r²SCAN+D3(BJ) run on Hf3S5Se5Sn2 [P3m1] finished: volume of the conventional unit cell = 361.9 Å³, number of atoms in the cell = 15, volume per atom = 24.13 Å³
PBEsol run on As5GaIn5P [P3m1] finished: conventional cell volume = 322.3 Å³, number of atoms in the cell = 12
PBEsol run on anatase titanium(IV) oxide [I41/amd] finished: conventional cell volume (12 atoms) = 136.2 Å³
r²SCAN run on manganous ferrite [Pmma] finished: cell volume V = 150.4 Å³, number of formula units Z = 2
HSE06 run on Ag2MgSiS4 [Pc] finished: cell volume (16 atoms) = 350.9 Å³
LDA run on lutetium disilicate [C2/m] finished: conventional cell volume (22 atoms) = 269.5 Å³, volume per atom = 12.25 Å³
PBE run on AuLiTa2 [Pmmm] finished: conventional cell volume (4 atoms) = 67.19 Å³, volume per atom = 16.80 Å³
LDA run on vacancy-ordered double perovskite caesium hexachloroplumbate(IV) finished: unit-cell volume (36 atoms) = 1024 Å³, volume per atom = 28.44 Å³
PBE+D3(BJ) run on HfZrF8 [P2] finished: cell volume V = 125.9 Å³, number of formula units Z = 1
PET-OMat-S (machine-learned potential) run on Fe2CoPd [Cmmm] finished: cell volume V = 203.6 Å³, number of formula units Z = 4
LDA run on C2HfTi [R-3m] finished: unit cell volume (hexagonal axes, 12 atoms) = 130.5 Å³
r²SCAN run on Na3Cu3As2 [R-3m] finished: conventional cell volume (hexagonal axes) = 463.7 Å³, number of formula units Z = 3
r²SCAN run on Cd7MgS8 [P3m1] finished: cell volume V = 400.6 Å³, number of formula units Z = 1
r²SCAN+rVV10 run on C2In2TiZr3 [P3m1] finished: volume of the unit cell = 139.3 Å³, number of formula units Z = 1
r²SCAN+U+rVV10 run on tetragonal TiSnO3 [P4mm] finished: cell volume V (Z = 1) = 64.70 Å³
r²SCAN run on Ga2In5Sb7 [R3m] finished: unit cell volume (hexagonal axes) = 1405 Å³, number of atoms in the cell = 42
r²SCAN run on Mo3WC4 [Cm] finished: unit cell volume = 180.3 Å³, number of formula units Z = 2, volume per atom = 11.27 Å³
r²SCAN run on thallium cadmium triiodide [Cmcm] finished: conventional cell volume = 749.8 Å³, number of formula units Z = 4
r²SCAN run on CGe5 [Imm2] finished: unit cell volume = 224.3 Å³, number of atoms in the cell = 12, volume per atom = 18.69 Å³
EAM (force field) run on FeCo2Pd [P-6m2] finished: unit cell volume (Z = 1) = 49.21 Å³, volume per atom = 12.30 Å³
r²SCAN+U run on Cs4FeO4 [P21/c] finished: conventional cell volume (36 atoms) = 864.4 Å³, volume per atom = 24.01 Å³
PBEsol run on CdSSe4TeZn5 [P3] finished: unit-cell volume = 282.8 Å³, number of atoms in the cell = 12
r²SCAN+D4 run on AgSr8 [I4/mmm] finished: volume of the unit cell (18 atoms) = 878.8 Å³, volume per atom = 48.82 Å³
PET-MAD-S 1.6 (machine-learned potential) run on Ag2LiSbSe4 [I-4] finished: volume of the conventional unit cell = 426.0 Å³, number of formula units Z = 2
HSE06 run on BiGaInP [Cc] finished: unit cell volume = 450.8 Å³, number of formula units Z = 4, volume per atom = 28.17 Å³
r²SCAN+D3(BJ)-ATM run on BiO6ScSr2 [R-3] finished: unit cell volume (hexagonal axes, 30 atoms) = 412.1 Å³, volume per atom = 13.74 Å³
LDA run on AuS [Fm-3m] finished: unit cell volume (Z = 4) = 136.4 Å³, volume per atom = 17.05 Å³
r²SCAN+rVV10 run on Cd21Li2PbSe24 [R3] finished: conventional cell volume (hexagonal axes) = 4058 Å³, number of atoms in the cell = 144
r²SCAN run on WTc4 [I4/m] finished: unit cell volume = 146.5 Å³, number of formula units Z = 2
HISS run on Pd8Pt4Ti3Zr [I4/mmm] finished: volume of the unit cell = 478.6 Å³, number of formula units Z = 2
PET-OMat-S (machine-learned potential) run on BaAuIn2Si [I4mm] finished: volume of the conventional unit cell (Z = 2) = 259.9 Å³
PBEsol run on La2O9V2 [C2/m] finished: cell volume = 339.6 Å³, number of atoms in the cell = 26, volume per atom = 13.06 Å³